Calculated properties

MgCdTeSe (R3m) / r²SCAN+rVV10 / computed band gap 1.50 eV
LiCu₂Si (Fm3̄m, cubic), under 20 GPa / WC / computed band gap 0.00 eV
NaBaHgBi (F4̄3m, cubic) / HSE06 / computed band gap 1.07 eV
Ra2ScTaO6 (Fm-3m) / HSE06 / computed band gap 4.70 eV
Ba₈Sc₂Cr₄Hf₅Ge₂V₂O₂₀ (P4/mmm, tetragonal) / r²SCAN / computed band gap 0.00 eV
CaCrP₂O₇ (P1̄, triclinic) / HSE06 / computed band gap 4.48 eV
NiSeS (P2₁3, cubic), (001)-oriented surface, film thickness 5.7 Å / HISS (remark: doubtful) / computed band gap 1.82 eV
RhSnTe (P2₁/c, monoclinic) / HSE06 / computed band gap 0.55 eV